Computed values

AsCr (P63/mmc, #194) by DFT (r2SCAN) => cell volume V 66.84 Å³, number of formula units Z 2, volume per atom 16.71 Å³
Cs2K2Mg4Bi3Sb (I4mm) by DFT (r2SCAN) => conventional cell volume 876.0 Å³, number of formula units Z 2
BiKTl2 (Fm-3m, #225) by SevenNet-0 (machine-learned potential) => volume of the conventional unit cell 545.1 Å³, number of formula units Z 4
CsNpO8P2 (P-3, #147) by r2SCAN+U => unit cell volume 211.8 Å³, number of atoms in the cell 12
O2Sr (C2/c, #15) by BLYP+D3(BJ) => cell volume (Z = 4) 185.7 Å³
Ge8PbSi3Sn2 (Cm, #8) by PET-OMat-S (machine-learned potential) => unit cell volume 719.3 Å³, number of atoms in the cell 28, volume per atom 25.69 Å³
AgCa2CuF8 (P-1, #2) by DFT (r2SCAN) => unit cell volume (Z = 1) 159.4 Å³
HfMo2N4V (P3m1, #156) by DFT (r2SCAN) => cell volume (Z = 1) 80.85 Å³
MgZn2P2 (P-3m1) by r2SCAN+rVV10 => unit-cell volume 85.50 Å³, number of formula units Z 1, volume per atom 17.10 Å³
CdI4Nb (C2/m, #12) by HSE06+D3(BJ) => unit cell volume 373.5 Å³, number of formula units Z 2, volume per atom 31.13 Å³
Ga2SnI6 (R3) by PBEsol+D3(BJ) => cell volume (hexagonal axes) 949.2 Å³, number of formula units Z 3
Au6Pt5 (Immm, #71) by MACE-MPA-0 (machine-learned potential) (remark: doubtful: it relaxed to a cell whose proportions differ from the given one's by over 8%) => cell volume 388.6 Å³, number of atoms in the cell 22
ordered PbZr0.5Ti0.5O3 (I4mm, #107) by DFT (r2SCAN) => unit-cell volume 271.8 Å³, number of atoms in the cell 20
Cr2ZnGa (I4/mmm) by PET-OMat-S (machine-learned potential) => cell volume V (Z = 4) 215.9 Å³
H8N2S2Si4 (C2/c, #15) by rVV10 => unit cell volume 882.2 Å³, number of formula units Z 4
AgCu2Ti (Fm-3m, #225) by OFR2 => volume of the conventional unit cell 220.1 Å³, number of atoms in the cell 16